orthorhombic Zn<sub>3</sub>Te<sub>2</sub>I<sub>2</sub> (Pmn2<sub>1</sub>, no. 31) was studied in r2SCAN+D4, where its density equals 5.21 g/cm³ and its energy above competing phases equals 60 meV/atom.
Within PBE, tetragonal LiCu<sub>3</sub>O<sub>3</sub> (lithium copper oxide) (P4/mmm, no. 123) is found to have a density of 5.76 g/cm³, a cohesive energy of 3.77 eV/atom and a states at Fermi level of 0.68 per eV per atom.
orthorhombic lithium disilicate (Li<sub>2</sub>Si<sub>2</sub>O<sub>5</sub>) (Ccc2, no. 37) was studied in r2SCAN+rVV10, where its density equals 2.48 g/cm³, its energy above competing phases equals 1 meV/atom and its cohesive energy equals 5.87 eV/atom. In the lab, it shows a density of 2.454 g/cm³ (orthorhombic).
Within PBE, Ho3IO8 (R-3m) is found to have a density of 7.93 g/cm³.
CsScCl3 (P63/mmc) was studied in r2SCAN, where its density equals 3.32 g/cm³, its energy above competing phases equals 27 meV/atom and its cohesive energy equals 4.00 eV/atom.
monoclinic niobium pentoxide (Nb<sub>2</sub>O<sub>5</sub>) (C2, no. 5) was studied in r2SCAN, where its density equals 4.44 g/cm³, its energy above competing phases equals 10 meV/atom and its cohesive energy equals 6.75 eV/atom. In the lab, Nb2O5 (phase not stated) shows a density of 4.47 g/cm³ (theoretical (fully dense)) and a cohesive energy of 6.79 eV per atom.
tetragonal ZrHg<sub>3</sub>SiTe (P4/nmm, no. 129) was studied in r2SCAN, where its density equals 9.41 g/cm³, its energy above competing phases equals 3 meV/atom, its cohesive energy equals 2.78 eV/atom and its states at Fermi level equals 0.19 per eV per atom.
Within r2SCAN, monoclinic TiSi<sub>2</sub>O<sub>6</sub> (C2/c, no. 15) is found to have a density of 3.17 g/cm³ and a cohesive energy of 6.55 eV/atom.
CuAuI2 (C2/m) was studied in r2SCAN+rVV10, where its density equals 7.03 g/cm³, its energy above competing phases equals 82 meV/atom and its cohesive energy equals 2.77 eV/atom.
Ba2AlRuO6 (R-3m) was studied in r2SCAN, where its density equals 6.65 g/cm³, its energy above competing phases equals 40 meV/atom and its cohesive energy equals 5.62 eV/atom.
monoclinic CaNiO<sub>3</sub> (calcium nickel oxide) (C2/c, no. 15) (spin-unpolarized) was studied in r2SCAN+U, where its density equals 4.45 g/cm³.
Within r2SCAN, tetragonal Fe<sub>5</sub>Co<sub>3</sub> intermetallic (P4/mmm, no. 123) is found to have a density of 8.29 g/cm³, an energy above competing phases of -1 meV/atom, a cohesive energy of 4.87 eV/atom and a states at Fermi level of 0.28 per eV per atom.